Computed values

NaLiRhCl6 (sodium lithium rhodium chloride) (No. 163)
functional: HSE
computed bandgap energy: 0.84 eV

Cd3MgS3Se (No. 38)
functional: HSE
computed bandgap energy: 2.23 eV